DFT results

At the r2SCAN meta-GGA level, Cs3KO6 (No. 167) shows a magnitude of CQ(K) of 1.23 MHz, a highest zero-field quadrupole resonance frequency of the K nuclei of 0.617 MHz, a Vzz(O) of 24.9 ×10²¹ V/m², an oxygen electric field gradient (EFG) asymmetry parameter of 0.66, a magnitude of CQ(O) of 15.4 MHz and a highest zero-field quadrupole resonance frequency of the O nuclei of 4.32 MHz.
At the r2SCAN meta-GGA level, MnB2H8 (No. 142) shows an energy separation to the next valence band of the same spin of 0.00 eV.
At the r2SCAN+U level, MnBi2F12 (No. 1) shows a valence-band effective DOS at 300 K of 1.2e+21 per cm³, an energy separation to the next valence band of the same spin of 0.05 eV and an energy offset to the valence-band maximum of the other spin channel of 0.04 eV.
At the PET-OMat-S (machine-learned potential) level, BeMgSe2 (No. 122) shows a G_Hill of 28.11 GPa, an E_VRH of 72.43 GPa, a C11 of 89.15 GPa, a C12 of 43.65 GPa, a C13 of 44.49 GPa and a C33 of 71.80 GPa.
When NbLiO3 (R3c) is measured, the smallest direct gap is 3.9 eV (single crystal, 298 K, direct transition) and the density is 4.64 g/cm³ (trigonal 3m, single crystal). At the HSE06 hybrid DFT level, ferroelectric NbLiO3 (No. 161) shows a calculated direct band gap of 5.18 eV, a D_calc of 4.66 g/cc and a decomposition energy ΔEd (compound minus competing phases) of -27 meV per atom.
According to r2SCAN+SOC, IrNiFe2 (No. 139) has an iron orbital moment m_orb for S ∥ c of 0.074 μ_B and a μ_orb of Fe (spins ∥ a) of 0.076 μ_B.
At the r2SCAN meta-GGA level, Pt2IrLa4 (No. 12) shows an imaginary dielectric function ε2 (interband only) at 0.5 eV of 53, an imaginary dielectric function ε2 (interband only) at 0.75 eV of 35, an imaginary dielectric function ε2 (interband only) at 1 eV of 25, an imaginary dielectric function ε2 (interband only) at 1.25 eV of 26, an imaginary dielectric function ε2 (interband only) at 1.5 eV of 20 and an imaginary dielectric function ε2 (interband only) at 2 eV of 16.
At the HSE06+SOC level, the interface of AlxGa1−xN (x = 0.3125) with AlxGa1−xN (x = 0.75), strained to AlN (0001) (remark: this method failed a lab check: barrier for holes) shows a valence band lineup (Al0.3125Ga0.6875N measured from Al0.75Ga0.25N) of 0.488 eV.
According to DFT-LDA, an ultrathin sheet of MnBr2 (No. 186) (2 layers thick) has a VBM depth below vacuum of 5.99 eV.
According to r2SCAN+rVV10, Rb2LiGaSb2 (Ibam) has a Vzz(Rb) of -1.81 ×10²¹ V/m², a rubidium electric field gradient (EFG) asymmetry parameter of 0.39, a magnitude of CQ(Rb) of 5.86 MHz, a highest zero-field quadrupole resonance frequency of the Rb nuclei of 3.00 MHz, a Vzz(Li) of 0.085 ×10²¹ V/m² and a lithium electric field gradient (EFG) asymmetry parameter of 0.87.
At the r2SCAN meta-GGA level, SrIrAl5 (P4/mmm) shows a Vzz(Sr) of 0.90 ×10²¹ V/m², a strontium electric field gradient (EFG) asymmetry parameter of 0.00, a magnitude of CQ(Sr) of 6.62 MHz and a highest zero-field quadrupole resonance frequency of the Sr nuclei of 1.10 MHz.
At the r2SCAN meta-GGA level, CdPt5Ge (No. 123) shows an average partial charge on platinum by Bader partitioning of -0.32 e, an average partial charge on cadmium by Bader partitioning of 0.79 e and an average partial charge on germanium by Bader partitioning of 0.84 e.
According to r2SCAN meta-GGA, Hf4C2SbP (No. 187) has an average partial charge on hafnium by Bader partitioning of 1.79 e, an average partial charge on carbon by Bader partitioning of -2.23 e, an average partial charge on antimony by Bader partitioning of -1.09 e and an average partial charge on phosphorus by Bader partitioning of -1.62 e.
At the r2SCAN+SOC level, Ga4MgYb (No. 187) (remark: The undoped crystal's own electrons and holes change the coefficient by 10 μV/K or more up to 10²¹ per cm³ at 300 K, up to 10²¹ at 600 K and up to 10²¹ at 900 K, and the second set's often at heavier doping and lower temperature too. Those values, of which some even have their sign reversed, hang on the overlap, and on giving electrons and holes the same relaxation time. r2SCAN can close a real gap. HSE06 gives these bands no gap) shows an intrinsic a-axis conductivity per unit relaxation time (σa/τ) at T = 300 K of 190 ×10¹⁸ per Ω m s, an intrinsic a-axis conductivity per unit relaxation time (σa/τ) at T = 600 K of 220 ×10¹⁸ per Ω m s, an intrinsic a-axis conductivity per unit relaxation time (σa/τ) at T = 900 K of 270 ×10¹⁸ per Ω m s, an undoped electrical conductivity over relaxation time along the c axis at 300 K of 68 ×10¹⁸ per Ω m s, an undoped electrical conductivity over relaxation time along the c axis at 600 K of 72 ×10¹⁸ per Ω m s and an undoped electrical conductivity over relaxation time along the c axis at 900 K of 76 ×10¹⁸ per Ω m s.
According to HSE06 hybrid DFT, AlAu2AgTe4 (No. 121) has a calculated band gap of 0.00 eV.
According to r2SCAN+rVV10, Y4RhAg (F-43m) has a shear modulus G of 26 GPa and a Young's modulus of 68 GPa.
At the revPBE+D3 level, BiCuOSe (P4/nmm) shows a heat of formation of -0.66 eV atom⁻¹.
At the HSE06 hybrid DFT level, Al2W3TaTi4 (No. 99) shows a calculated band gap of 0.00 eV.
According to HSE06 hybrid DFT, SnMgGe2Cl8 (No. 2) has a calculated band gap of 3.63 eV.
According to r2SCAN meta-GGA, Zn4Ag3Sc (No. 123) has a calculated band gap of 0.00 eV.
At the r2SCAN meta-GGA level, AlGaCo2Fe2V2 (No. 115) shows a closest Co–Al contact distance of 2.48 Å, a closest V–Co contact distance of 2.48 Å, a closest V–Fe contact distance of 2.48 Å and a closest Fe–Ga contact distance of 2.49 Å.
According to r2SCAN meta-GGA, InAuNi2 (No. 119) has an ωp of 5.37 eV, a Fermi velocity vF (rms) of 5.67 ×10⁵ m/s, a bulk resistivity × electron mean free path of 9.95 ×10⁻¹⁶ Ω m², a min. plasma freq. of 4.81 eV, a maximum plasma energy ħω_p of 6.34 eV and a ρλ product along the best axis of 6.95 ×10⁻¹⁶ Ω m².
According to r2SCAN meta-GGA, BiO2 (No. 15) (biaxially strained by +1% in the (001) plane) has a hole conductivity effective mass (directional harmonic mean) of 1.979 mₑ, a strain-induced change in total energy of 1.285 meV per atom and an average in-plane stress (tensile positive) of 1.663 GPa.
In experiments on BaSi2 (Pnma) at ambient pressure, the band gap is 1.3 eV. According to HSE03, BaSi2 (No. 212) (3 GPa) has a calculated band gap of 0.23 eV.
At the r2SCAN+rVV10 level, Fm-3m Co2FeAl(111) deposited on R-3m Bi(0001) shows a W_sep of 1.81 J/m², a minimum atom–atom distance between film and substrate of 2.63 Å and a CPD of -0.160 eV.
At the r2SCAN meta-GGA level, Sc5NbGa6 (C2/m) shows a number of 4p electrons per gallium atom in filled states of 2.4 and an occupied Ga 4p band center relative to the Fermi level of -2.75 eV.
At the r2SCAN with HSE06 band edges level, substitutional carbon on the oxygen site in RbSn2P3O12 (No. 148) (18f site at (0.04, 0.22, 0.2), most favorable growth conditions for the defect) shows an energy of formation for net charge +1 with the electron chemical potential at the VBM of 2.71 eV, an energy of formation for net charge -1 with the electron chemical potential at the VBM of 8.41 eV and an energy of formation for net charge -2 with the electron chemical potential at the VBM of 13.24 eV.
At the r2SCAN+rVV10 level, FeRbSe2 (No. 15) shows a second-order elastic constant C46 of -3.1 GPa.
At the r2SCAN with HSE06 band edges level, a lithium self-interstitial in Al3LiCs2F12 (No. 166) (growth conditions giving the lowest defect formation energy) (remark: further charges may be stable) shows an energy of formation for net charge +1 with the electron chemical potential at the VBM of -5.80 eV.
According to DD-RSH-CAM, CuMgRbTe2 (No. 119) (+3% [110] uniaxial strain, lateral dimensions fixed) has a calculated minimum direct band gap of 3.050 eV.
According to r2SCAN meta-GGA, SnCr4Se8 (No. 216) has an ωp of 0.77 eV, a Fermi velocity vF (rms) of 1.88 ×10⁵ m/s, a bulk resistivity × electron mean free path of 352 ×10⁻¹⁶ Ω m² and a charge-current spin polarization Pj of -93 %.
At the r2SCAN meta-GGA level, Sn2RhNi (No. 58) shows a ħω_p (intraband, unscreened) of 5.87 eV, a smallest principal value of unscreened ħω_p of 4.23 eV, an energy of the lowest-lying plasmon of 15.15 eV, a −ε1/ε2 at 633 nm of 0.56, a solar absorptance of an opaque sample of 37 % and a T_vis of a 10 nm film of 38 %.